Calculated properties

| Formula | Space group | Functional | Result |
|---|---|---|---|
| tetragonal Rh2SnTi | I4/mmm, tetragonal | vdW-DF3-opt2 | unit-cell volume 124.1 Å³; number of formula units Z 2 |
| orthorhombic FeK2O6Sn2 | C222_1, orthorhombic | PBE+U | unit-cell volume 866.4 Å³; number of formula units Z 4 |
| hexagonal GeSn | P6_3mc, hexagonal | GGA-PBE | unit-cell volume 119.8 Å³; number of atoms in the cell 4 |
| rhombohedral Mo3STe3 | R-3, rhombohedral | r²SCAN | unit-cell volume (hexagonal axes, Z = 6) 1060 Å³ |